DFT results

* YbAl2Ge2 [P-3m1], (10-10) surface, ending in AlGe over AlGe: r²SCAN work function 5.00 eV
* ordered InP0.125As0.75Sb0.125 [Cm, monoclinic], neutral Sb on the As site (site 5 of 6), 32-atom cell: HSE calculated widest gap near the Fermi level 0.257 eV, calculated gap between filled and empty levels 0.257 eV
* CaAu5In [I-4m2, tetragonal]: r²SCAN permittivity at 633 nm (ε1) -11, permittivity at 633 nm (ε2) 22
* KAcO2 [R-3m, rhombohedral]: r2SCAN shifted to the HSE06 gap refractive index at 589 nm (across c) 1.88, refractive index at 589 nm (along c) 1.80
* Y6Sn5 [Ibam], 119Sn Mössbauer spectrum: r²SCAN mean isomer shift against CaSnO3 or SnO2 1.91 mm/s
* Ag2SiTe3 [Cc, monoclinic]: r2SCAN+rVV10 calculated least direct gap 1.50 eV
* a-(La2O3)0.73(Y2O3)0.18(Al2O3)0.09: r2SCAN+rVV10 (remark: a learned potential made the glass) density 5.876 g/cm³, Young's modulus 82.1 GPa, mean coordination of the cations 6.18, mean bond length 2.390 Å, formation energy -3.64 eV/atom
* AlSiTe [R-3m, rhombohedral], at 600 K: r2SCAN+rVV10 median speed (heat carriers along the worst direction) 0.88 km/s, median lifetime (heat carriers along the worst direction) 40 ps
* CsNaZn3O4 [Cm, monoclinic]: r2SCAN shifted to the HSE06 gap refractive index at 589 nm (at 56° from a) 1.92, refractive index at 589 nm (at 13° from c) 1.96, refractive index at 589 nm (along b) 1.97
* Mg6Ir2Au [P-3m1, trigonal]: r²SCAN colour CIELAB (L*) 78, colour CIELAB (a*) 2, colour CIELAB (b*) 0.00, colour CIELAB (C*) 2
* K2U3O8(SeO3)2 [P-1, triclinic]: r²SCAN energy above hull 0.0 meV/atom, cohesive energy 5.50 eV/atom, density 5.36 g/cm³, formation energy with spin-orbit coupling -2.522 eV/atom
* a-(La2O3)0.455(SiO2)0.299(HfO2)0.209(Ta2O5)0.037: r2SCAN+rVV10 (remark: a learned potential made the glass) density 6.20 g/cm³
* Ni3Ge2 [R-3m, rhombohedral]: r²SCAN shear modulus 74 GPa, Young's modulus 192 GPa
* AgPdZr2F11 [C2/m, monoclinic]: r²SCAN energy above hull 22 meV/atom, cohesive energy 4.99 eV/atom, density 4.32 g/cm³
* ordered K0.5Li0.5BiF4 [P-1, triclinic]: r²SCAN energy above hull 69 meV/atom, cohesive energy 3.90 eV/atom, density 5.58 g/cm³, formation energy with spin-orbit coupling -2.634 eV/atom
* Ag2InAl2 [P4/mbm, tetragonal]: r²SCAN mean interband ε2 from 800 to 2500 nm 67
* Ca7Mg3 [C2/m]: r²SCAN interband ε2 (3 eV) 2.8, interband ε2 (5 eV) 3.0
* HgAl4Sb4Te [R3m]: SCAN+rVV10 hole mass (harmonic mean over directions) 0.183 m_e
* Fe4OF7 [Cm, monoclinic]: HSE sizes of the largest moments within atomic spheres (Fe) 3.90 μB, sizes of the largest moments within atomic spheres (O) 0.13 μB
* Ti2Rh9Sn [P4/mmm, tetragonal]: r²SCAN states at the Fermi level per eV per atom of its element (Ti 3d) 0.62, states at the Fermi level per eV per atom of its element (Rh 4d) 0.70, states at the Fermi level per eV per atom of its element (Sn 5s) 0.085, states at the Fermi level per eV per atom of its element (Sn 5p) 0.22
* TiCo6Al [P4/mmm]: r²SCAN states at the Fermi level per eV per atom of its element (Ti 3d) 0.26, states at the Fermi level per eV per atom of its element (Co 3d) 0.49, states at the Fermi level per eV per atom of its element (Al 3p) 0.24
* Sc5Ir4In [P4/mmm, tetragonal], (110)-oriented surface, 8.8 Å film: optB88-vdW (remark: doubtful: it includes the strain energy of another functional's geometry) surface energy 1.90 J/m2
* Ca(SeCN)2 [C2/c]: HSE calculated least direct gap 4.16 eV, calculated band gap with spin-orbit coupling 4.07 eV, density 3.06 g/cm³, energy above competing phases 363 meV/atom
* SrMn2O6 [P-31m]: r2SCAN+U unscreened plasma energy of free electrons 1.04 eV, least unscreened plasma energy over polarisations 0.98 eV, sunlight absorbed by an opaque piece 79 %, daylight through a 10 nm film 82 %, width of hyperbolic range 0.00 eV
* cubic gallium nitride, N vacancy migration, ion charge: -3, path: the easiest: r2SCAN on a learned potential's paths migration barrier 2.80 eV
* ordered LaNi2Sb1.5P0.5 [P-4m2, tetragonal]: r²SCAN wavelength (dip in reflectance) 390 nm, reflectance (dip in reflectance) 38 %
* Sr2P3 [P21/c, monoclinic]: r2SCAN+rVV10 electron density of states mass 1.5 m_e, effective density of conduction states at 300 K 4.5e+19 per cm³, distance to the next conduction band 0.02 eV, hole mass 3.0 m_e, hole density of states mass 4.8 m_e, effective density of valence states at 300 K 2.6e+20 per cm³
* Ba2MnO3 [C2/c, monoclinic]: r2SCAN+U mean phonon frequency (Ba) 101 cm-1, mean phonon frequency (Mn) 212 cm-1, mean phonon frequency (O) 304 cm-1
* ordered In0.25Al0.75As [P-43m, cubic], In vacancy defect, in the growth that favours it most: r2SCAN with HSE06 band edges formation energy with Fermi level at valence band top (charge 0) 3.26 eV
* LaPd2ZnAl [I-4m2, tetragonal]: r²SCAN interband ε2 (0.5 eV) 94, interband ε2 (0.75 eV) 51, interband ε2 (1 eV) 41, interband ε2 (1.25 eV) 29, interband ε2 (1.5 eV) 17, interband ε2 (2 eV) 9.4
* Pd2AgB [R-3m, rhombohedral]: r²SCAN calculated band gap 0.00 eV
* Ta10TeSe3 [P4mm]: r2SCAN+rVV10 plasma frequency 3.33 eV, rms Fermi velocity 3.65 ×10⁵ m/s, resistivity times mean free path 17.4 ×10⁻¹⁶ Ω m², lowest plasma frequency 1.34 eV, highest plasma frequency 3.97 eV, resistivity times mean free path along best axis 12.4 ×10⁻¹⁶ Ω m²